DFT results

Task: estimate the HSEsol, of the electrons alone, at long wavelengths result for orthorhombic AsP4 [Cmc21, No. 36].
Answer: linear birefringence 0.598 and index of refraction 2.686

Q: What does r2SCANh, of the electrons alone, at long wavelengths give for chalcopyrite zinc germanium phosphide [I-42d, No. 122]?
A: The linear birefringence is 0.030 and the index of refraction is 3.125.
Experimentally, ZnGeP2 (I-42d) has a size of the birefringence of 0.04 (chalcopyrite, approximate) and a refractive index of 3.1 (chalcopyrite, mid-infrared).